At the HSE06 level, TiZrSi₂ in Amm2 shows a volume of the conventional unit cell of 128.8 Å³ and a number of formula units Z of 2.
At the r²SCAN level, In₃O₅ in P2₁/c shows a unit-cell volume of 880.6 Å³, a number of formula units Z of 8 and a volume per atom of 13.76 Å³.
At the r²SCAN level, InNi₄Mn in P4/mmm shows a cell volume of 148.6 Å³ and a number of atoms in the cell of 12.
At the r²SCAN level, SnGe₂SeTe₂ in P-3m1 shows a conventional cell volume (6 atoms) of 160.8 Å³.
According to r²SCAN, B2 MnNi in Pm-3m has a cell volume of 24.95 Å³ and a number of formula units Z of 1.
At the PBE level, Ni₅PdFeMn in P4/mmm shows a volume of the conventional unit cell (Z = 1) of 95.16 Å³.
At the r²SCAN level, GaAg₃Y₄ in R-3m shows a cell volume V (hexagonal axes, 24 atoms) of 567.1 Å³ and a volume per atom of 23.63 Å³.
According to PBEsol, SnBeF₄ in Pmn2₁ has a conventional cell volume (12 atoms) of 173.0 Å³.
At the MACE-MPA-0 (machine-learned potential) level, La2TiCoO6 in Fm-3m shows a unit cell volume of 493.7 Å³ and a number of atoms in the cell of 40.
At the r²SCAN level, Ti₄KSiO₂Te₂ in P4/mmm shows a volume of the conventional unit cell (10 atoms) of 195.1 Å³.
According to Stillinger-Weber (force field), Hg5ZnS4TeSe in Pm has a cell volume V of 311.7 Å³ and a number of formula units Z of 1.
According to r²SCAN, U4Os7Si6 in Im-3m has a volume of the unit cell (Z = 2) of 554.5 Å³ and a volume per atom of 16.31 Å³.